When RbCmO2 in R-3m is calculated with DFT-r2SCAN, the in-plane (ab) hole effective mass is 3.0 m₀.

We ran r²SCAN+rVV10 on Ba8Bi5F in I-4 and found that its in-plane (ab) hole effective mass is 0.54 m₀ and its hole effective mass along c is 0.84 m₀.